{"compound": "orthorhombic Mo3ReTe8", "space_group": "No. 25", "method": "r2SCAN+rVV10", "cell volume [Å³]": 307.3, "number of formula units Z": 1}
{"compound": "ZrWTe8", "space_group": "P422", "method": "PET-OMat-S (machine-learned potential)", "cell volume [Å³]": 303.6, "number of formula units Z": 1}
{"compound": "Ir5Rh", "space_group": "P4/mmm", "method": "DFT-LDA", "cell volume [Å³]": 82.11, "number of atoms in the cell": 6}
{"compound": "Al2MoO6", "space_group": "P-31m", "method": "DFT (PBEsol)", "cell volume [Å³]": 83.79, "number of atoms in the cell": 9}
{"compound": "rutile VO2", "space_group": "P42/mnm", "method": "DFT (PBE)", "cell volume (6 atoms) [Å³]": 59.85}
{"compound": "bcc tungsten", "method": "DFT (PBE)", "cell volume (2 atoms) [Å³]": 32.31}
{"compound": "tetragonal TiGaAl2As4", "space_group": "No. 115", "method": "DFT (PBE)", "cell volume (Z = 1) [Å³]": 191.9, "volume per atom [Å³]": 23.98}
{"compound": "hexagonal platinum ditelluride", "space_group": "No. 194", "method": "rev-vdW-DF2", "cell volume (Z = 2) [Å³]": 154.5, "volume per atom [Å³]": 25.75}
{"compound": "rhombohedral NbP6O12", "space_group": "No. 148", "method": "SevenNet-l3i5 (machine-learned potential)", "cell volume (hexagonal axes, 57 atoms) [Å³]": 1134, "volume per atom [Å³]": 19.89}
{"compound": "orthorhombic BiCm3O7", "space_group": "No. 63", "method": "r2SCAN meta-GGA", "cell volume [Å³]": 657.4, "number of atoms in the cell": 44}
{"compound": "trigonal Ga5Hf6N10", "space_group": "No. 156", "method": "r2SCAN meta-GGA", "cell volume (Z = 1) [Å³]": 253.1, "volume per atom [Å³]": 12.05}
{"compound": "In3PAs2", "space_group": "P3m1", "method": "PET-OMat-S (machine-learned potential)", "cell volume (6 atoms) [Å³]": 171.4}
{"compound": "monoclinic NaCa2PuS4", "space_group": "No. 10", "method": "r2SCAN meta-GGA", "cell volume [Å³]": 186.1, "number of formula units Z": 1}
{"compound": "orthorhombic Pd2Cd5Au", "space_group": "No. 65", "method": "TM", "cell volume (16 atoms) [Å³]": 284.2, "volume per atom [Å³]": 17.76}
{"compound": "trigonal Zr2PdAu3Al2", "space_group": "No. 156", "method": "r2SCAN meta-GGA", "cell volume [Å³]": 144.8, "number of atoms in the cell": 8, "volume per atom [Å³]": 18.10}
{"compound": "monoclinic YZrIrO6", "space_group": "No. 14", "method": "r2SCAN meta-GGA", "cell volume [Å³]": 428.0, "number of atoms in the cell": 36}
{"compound": "triclinic Cu2TeI3Br3", "space_group": "No. 1", "method": "DFT-LDA", "remark": "doubtful: this method may have relaxed the cell to another structure than the given one", "cell volume (9 atoms) [Å³]": 266.8, "volume per atom [Å³]": 29.64}
{"compound": "tetragonal MgBeSe2", "space_group": "No. 122", "method": "r2SCAN+rVV10", "cell volume [Å³]": 338.2, "number of formula units Z": 4}
{"compound": "tetragonal TlBiFeO3Cl", "space_group": "No. 129", "method": "r2SCAN+U", "cell volume [Å³]": 247.0, "number of formula units Z": 2, "volume per atom [Å³]": 17.64}
{"compound": "RuPt3", "space_group": "Pmmm", "method": "r2SCAN meta-GGA", "cell volume (4 atoms) [Å³]": 59.46, "volume per atom [Å³]": 14.86}
{"compound": "Ba2IrO4", "space_group": "I4/mmm", "method": "r2SCAN meta-GGA", "cell volume (14 atoms) [Å³]": 215.2, "volume per atom [Å³]": 15.37}
{"compound": "tetragonal PtRh4Au4", "space_group": "No. 139", "method": "BEEF-vdW", "cell volume (18 atoms) [Å³]": 295.9, "volume per atom [Å³]": 16.44}
{"compound": "tetragonal RbMgBi", "space_group": "No. 129", "method": "PET-MAD-S 1.6 (machine-learned potential)", "cell volume (6 atoms) [Å³]": 214.3}
{"compound": "tetragonal Si2GeSn", "space_group": "No. 115", "method": "DFT-LDA", "cell volume [Å³]": 94.17, "number of formula units Z": 1, "volume per atom [Å³]": 23.54}